Within r2SCAN+rVV10, Li2Ca3 (R-3m) is found to have a ρ of 1.30 g/cm³, a cohesive energy per atom of 1.96 eV/atom and a DOS at EF of 0.897 per eV per atom.

SbSBr3Cl6 (R-3m) was studied in r2SCAN+D4, where its ρ equals 3.16 g/cm³ and its ΔE vs. competing phases equals 30 meV/atom.

Within r2SCAN+U, Li7Co4O11 (P1) is found to have a ρ of 4.39 g/cm³ and a ΔE vs. competing phases of 50 meV/atom.

AcIn (Pm-3m) (no spin) was studied in r2SCAN+rVV10, where its ρ equals 8.33 g/cm³, its cohesive energy per atom equals 3.80 eV/atom and its DOS at EF equals 0.564 per eV per atom.

Within DFT-r2SCAN, Cr2TaWO8 (P2) is found to have a ρ of 7.76 g/cm³, a cohesive energy per atom of 6.35 eV/atom and a DOS at EF of 0.19 per eV per atom.

Within r2SCAN+rVV10, AuAlGeTe3 (R3m) is found to have a ρ of 6.53 g/cm³, a ΔE vs. competing phases of 158 meV/atom and a cohesive energy per atom of 3.29 eV/atom.

La2NiCoO6 (R-3) was studied in r2SCAN+U, where its ρ equals 7.13 g/cm³ and its ΔE vs. competing phases equals -15 meV/atom.

Within rev-vdW-DF2, PdP2Br4 (Immm) is found to have a ρ of 3.31 g/cm³ and a ΔE vs. competing phases of 121 meV/atom.

Within DFT-PBEsol, palladium monogermanide (Pm-3m) is found to have a ρ of 9.79 g/cm³ and a DOS at EF of 0.44 per eV per atom.

Ag2TcI6 (R-3) was studied in r2SCAN+rVV10, where its ρ equals 6.09 g/cm³, its ΔE vs. competing phases equals 7 meV/atom and its cohesive energy per atom equals 2.64 eV/atom.

YP2O6F (I212121) was studied in DFT-r2SCAN, where its ρ equals 3.03 g/cm³ and its cohesive energy per atom equals 5.79 eV/atom.

CsInSiF6 (F-43m) was studied in DFT-r2SCAN, where its ρ equals 3.95 g/cm³, its ΔE vs. competing phases equals 19 meV/atom and its cohesive energy per atom equals 4.52 eV/atom.

CsCdSb (P2_13) was studied in DFT-r2SCAN, where its ρ equals 5.05 g/cm³ and its cohesive energy per atom equals 1.91 eV/atom.

K2NbO3(OH) (P2/c) was studied in DFT-r2SCAN, where its ρ equals 3.65 g/cm³ and its cohesive energy per atom equals 5.00 eV/atom.

Within DFT-r2SCAN, YMnIn (P-62m) is found to have a ρ of 6.06 g/cm³, a ΔE vs. competing phases of 17 meV/atom, a cohesive energy per atom of 3.65 eV/atom and a DOS at EF of 0.21 per eV per atom.

Within DFT-PBEsol, cubic indium phosphide (F-43m) (-0.5% biaxial strain in the (001) plane) is found to have a ρ of 4.782 g/cm³, a mean nearest-neighbour distance of 2.543 Å, a minimum first-shell distance around In of 2.543 Å, a longest In bond length in the first coordination shell of 2.543 Å and an ε⊥ (normal to the (001) plane) of 0.554 %. Measurements on unstrained InP (F-43m) find a density of 4.81 g/cm³.

LiCuSe (Pca2_1) was studied in DFT-r2SCAN, where its ρ equals 4.76 g/cm³ and its cohesive energy per atom equals 3.37 eV/atom.

NaIO2F2 (Cmcm) was studied in DFT-PBE, where its ρ equals 3.64 g/cm³, its ΔE vs. competing phases equals -80 meV/atom and its cohesive energy per atom equals 3.24 eV/atom.

Zr3Co2RuSb3 (P3m1) was studied in DFT-r2SCAN, where its ρ equals 8.15 g/cm³, its cohesive energy per atom equals 5.21 eV/atom and its DOS at EF equals 0.652 per eV per atom.

Zr2NbMoHg (I4mm) was studied in r2SCAN+rVV10, where its ρ equals 9.69 g/cm³, its cohesive energy per atom equals 5.25 eV/atom and its DOS at EF equals 0.897 per eV per atom.

La5Re2O11 (P1) was studied in DFT-r2SCAN, where its ρ equals 7.13 g/cm³, its ΔE vs. competing phases equals 63 meV/atom and its cohesive energy per atom equals 6.76 eV/atom.

NaHfI5 (C2/m) was studied in DFT-r2SCAN, where its ρ equals 4.89 g/cm³ and its cohesive energy per atom equals 3.10 eV/atom.

Within DFT-r2SCAN, Lu2Au2Al (Immm) is found to have a ρ of 12.05 g/cm³, a cohesive energy per atom of 4.56 eV/atom and a DOS at EF of 0.742 per eV per atom.

Within DFT-PBE, W2Ni3Si (R-3m) is found to have a ρ of 12.88 g/cm³, a ΔE vs. competing phases of -5 meV/atom, a cohesive energy per atom of 6.24 eV/atom and a DOS at EF of 0.95 per eV per atom.